Compound; Symmetry; Theory; Unit cell volume [Å³]; Number of atoms in the cell
W₂Cr₅N₇; P-6m2; PBEsol; 120.0; 14